Q: What does optPBE-vdW give for Sc$_4$RuCo (space group #123)?
A: The volume of the unit cell (6 atoms) is 117.2 Å³.

Task: estimate the LAK result for CdPbTeO$_6$ (space group #149).
Answer: volume of the unit cell 124.3 Å³ and number of formula units Z 1

Task: estimate the PET-OMat-S (machine-learned potential) result for GdCo$_2$Ge$_2$ (space group #139).
Answer: volume of the unit cell (Z = 2) 161.7 Å³

Q: What does DFT (r2SCAN) give for NbAl5 (space group Amm2)?
A: The volume of the unit cell (12 atoms) is 193.8 Å³ and the volume per atom is 16.15 Å³.

Q: What does r2SCAN+rVV10 give for ZrCl$_3$ (space group #151)?
A: The volume of the unit cell is 287.6 Å³, the number of formula units Z is 3 and the volume per atom is 23.97 Å³.

Q: What does DFT (r2SCAN) give for Ti2V2Ru (space group R-3m)?
A: The volume of the unit cell (hexagonal axes) is 216.2 Å³ and the number of atoms in the cell is 15.

Task: estimate the MACE-MPA-0 (machine-learned potential) result for AlTaO$_4$ (space group #36).
Answer: volume of the unit cell (Z = 4) 293.9 Å³ and volume per atom 12.24 Å³

Task: estimate the DFT (r2SCAN) result for HfNb$_3$N$_4$ (space group #12).
Answer: volume of the unit cell 347.4 Å³, number of formula units Z 4 and volume per atom 10.86 Å³

Q: What does hybrid DFT (HSE06) give for Na$_2$Zn$_2$O$_3$ (space group #14)?
A: The volume of the unit cell (14 atoms) is 179.9 Å³.

Q: What does r2SCAN+D3(BJ) give for BaS$_2$ (space group #139)?
A: The volume of the unit cell (6 atoms) is 167.7 Å³.

Task: estimate the HSE06+D3 result for Zn$_4$AlSbTe$_4$ (space group #160).
Answer: volume of the unit cell (hexagonal axes, 30 atoms) 831.6 Å³

Q: What does DFT-PBEsol give for Sn$_6$Al$_2$PN (space group #12)?
A: The volume of the unit cell (20 atoms) is 431.6 Å³ and the volume per atom is 21.58 Å³.

Q: What does optB88-vdW give for MgZnO$_2$ (space group #8)?
A: The volume of the unit cell is 194.7 Å³ and the number of formula units Z is 4.

Task: estimate the rev-vdW-DF2 result for GeZnSSe (space group #187).
Answer: volume of the unit cell 213.3 Å³ and number of formula units Z 2

Q: What does PET-OMAD-S (machine-learned potential) give for Pb$_6$SeS$_3$Te$_2$ (space group #5)?
A: The volume of the unit cell (24 atoms) is 690.9 Å³.

Q: What does DFT (r2SCAN) give for BaSiN$_2$ (space group #122)?
A: The volume of the unit cell (16 atoms) is 231.0 Å³.

Task: estimate the PET-OMat-S (machine-learned potential) result for Hg2Zn2S3Te (space group P4mm).
Answer: volume of the unit cell (8 atoms) 183.2 Å³

Q: What does DFT (r2SCAN) give for Sr$_2$ZrPbO$_6$ (space group #6)?
A: The volume of the unit cell is 190.5 Å³ and the number of atoms in the cell is 10.

Q: What does DFT (r2SCAN) give for Sr2Zn4GaSnGe2 (space group Amm2)?
A: The volume of the unit cell is 423.4 Å³ and the number of atoms in the cell is 20.

Q: What does DFT (r2SCAN) give for Ru$_3$Rh (space group #25)?
A: The volume of the unit cell (Z = 1) is 54.37 Å³ and the volume per atom is 13.59 Å³.

Task: estimate the PET-OMat-S (machine-learned potential) result for Ru4Cu (space group Immm).
Answer: volume of the unit cell (Z = 2) 135.0 Å³

Task: estimate the DFT (LDA) result for ErAu$_2$ (space group #139).
Answer: volume of the unit cell (6 atoms) 114.4 Å³ and volume per atom 19.07 Å³

Q: What does hybrid DFT (HSE06) give for Ni5Ga2O8 (space group Immm)?
A: The volume of the unit cell is 287.7 Å³ and the number of formula units Z is 2.

Q: What does DFT (r2SCAN) give for CGeSi6 (space group Amm2)?
A: The volume of the unit cell (Z = 2) is 282.9 Å³ and the volume per atom is 17.68 Å³.